compound & symmetry & theory & remark & result \\
\hline
SrAu2BiSb & P21/m & r2SCAN+rVV10 & - & unit cell volume 263.4 Å³; number of atoms in the cell 10 \\
Pb2SSe & Pmm2 & GGA-PBEsol & - & unit cell volume 108.4 Å³; number of formula units Z 1; volume per atom 27.11 Å³ \\
Lu1 Sb1 Y1 & P4/nmm, no. 129 & GGA-PBEsol & - & unit cell volume (6 atoms) 157.6 Å³ \\
Bi2 In2 S1 & R$\bar{3}$m, no. 166 & SevenNet-l3i5 (machine-learned potential) & doubtful: it relaxed to a cell whose proportions differ from the given one's by over 8% & unit cell volume (hexagonal axes, Z = 3) 437.1 Å³ \\
Al1 As2 In1 & R3m, no. 160 & GGA-PBE & - & unit cell volume (hexagonal axes) 316.1 Å³; number of formula units Z 3 \\
S8 Ta1 W3 & Imm2, no. 44 & GFN1-xTB (tight binding) & - & unit cell volume (Z = 2) 404.2 Å³ \\
Co1 Ir3 & I4/mmm, no. 139 & r²SCAN & - & unit cell volume (8 atoms) 108.5 Å³ \\
Cu3 Ni1 Ru2 W2 & Fmmm, no. 69 & HSEsol & - & unit cell volume (Z = 4) 406.1 Å³ \\
ordered Mg$_{0.5}$Cd$_{0.5}$S$_{0.5}$Se$_{0.5}$ & Pmm2, no. 25 & vdW-DF-cx & - & unit cell volume (4 atoms) 104.1 Å³ \\
beta-MgPd3 & Pm-3m & GGA-PBEsol & - & unit cell volume (Z = 1) 59.71 Å³; volume per atom 14.93 Å³ \\
Ge1 Si5 Ta3 & C2, no. 5 & r²SCAN & - & unit cell volume 264.1 Å³; number of atoms in the cell 18 \\
F6 Tl2 Zr1 & P$\bar{3}$m1, no. 164 & GGA-PBEsol & - & unit cell volume (Z = 1) 155.3 Å³; volume per atom 17.25 Å³ \\
Mo2 Ru2 W1 & I4mm, no. 107 & PET-OMat-S (machine-learned potential) & - & unit cell volume 153.7 Å³; number of formula units Z 2 \\
Ba3Lu2MoO9 & P-3m1 & r²SCAN & - & unit cell volume 224.2 Å³; number of formula units Z 1 \\
Cd3 Pb1 Se1 Te3 & Pmm2, no. 25 & r²SCAN & - & unit cell volume (Z = 1) 291.5 Å³ \\
CaTaGe & P4/nmm & r²SCAN & - & unit cell volume 131.7 Å³; number of atoms in the cell 6 \\
Ag1 I4 Mn1 & C2, no. 5 & MACE-MPA-0 (machine-learned potential) & not the ground state & unit cell volume 500.3 Å³; number of formula units Z 2 \\
LaLuCu2O6 & R32 & MACE-MPA-0 (machine-learned potential) & - & unit cell volume (hexagonal axes, 30 atoms) 337.5 Å³ \\
Sr2RuMnO6 & P4/mcc & CHGNet 0.3.0 (machine-learned potential) & - & unit cell volume (Z = 2) 250.2 Å³; volume per atom 12.51 Å³ \\
Ba6 Ca2 Sr1 Zn3 & Cmm2, no. 35 & GGA-PBEsol & - & unit cell volume (Z = 2) 967.1 Å³ \\
Ni6 Pb1 Sn1 & Cmmm, no. 65 & PET-OMat-S (machine-learned potential) & - & unit cell volume 213.0 Å³; number of formula units Z 2 \\
cubic BP & - & DFT-LDA & - & unit cell volume 92.33 Å³; number of formula units Z 4; volume per atom 11.54 Å³ \\
Ba1 La3 Pd1 & Pm$\bar{3}$m, no. 221 & SCAN+rVV10 & - & unit cell volume (Z = 1) 202.2 Å³ \\
Fe1 P1 Se1 & Pmn2$_1$, no. 31 & r2SCAN+rVV10 & - & unit cell volume (Z = 2) 88.38 Å³ \\